With rev-vdW-DF2, we obtain for GeBiSb<sub>3</sub>Te<sub>7</sub> (No. 156) a cell volume V of 383.9 Å³ and a number of formula units Z of 1.

Calculations on HgZnSe2 (R-3m) with PET-MAD-S 1.6 (machine-learned potential) yield a cell volume (hexagonal axes) of 254.9 Å³ and a number of formula units Z of 3.

With r²SCAN+rVV10, we obtain for CrMnTe<sub>2</sub>Cl (No. 160) a unit cell volume (hexagonal axes) of 376.4 Å³ and a number of formula units Z of 3.

With PET-OMAD-S (machine-learned potential), we obtain for SrBa2PbTeSe3 (Pm) a conventional cell volume of 269.8 Å³ and a number of formula units Z of 1.